Simulation summary

VSbS2 [C2/c]; r²SCAN; 3p orbital population per S atom (occupied states) 4.7; normalized first moment of the occupied S 3p projected density of states about E_F -3.70 eV
Ag₃Au₂In [C2/c]; r²SCAN; 5p orbital population per In atom (occupied states) 2.5; normalized first moment of the occupied In 5p projected density of states about E_F -3.60 eV